Formula, Symmetry, Functional, Reflectance (450 nm) [%], Reflectance (550 nm) [%], Reflectance (633 nm) [%], Reflectance (650 nm) [%]
orthorhombic MgRhSi₂, Cmcm, r2SCAN meta-GGA, 49, 48, 46, 46
tetragonal Sr₂Pt₄Bi₃Sb, P-4m2, r²SCAN+rVV10, 38, 51, 54, 54
Ta5WMn4, P4/mmm, r2SCAN meta-GGA, 58, 58, 58, 58
YMg11Al, C2/m, r2SCAN meta-GGA, 81, 79, 79, 79